r2SCAN meta-GGA run on Sr2OsO5 (#15) finished: magnetic moment per formula unit = 0.00 μB
r2SCAN meta-GGA run on Mg2PbP2 (#164) finished: net moment = 0.00 μB/formula unit
r2SCAN meta-GGA run on Fe5Co2PtNi2 (P4mm) (remark: another spin order may be lower) finished: total magnetic moment = 20.78 μB/formula unit
HSE06 hybrid DFT run on CaGa2P2 (P63/mmc) finished: net magnetic moment = 0.00 μB/formula unit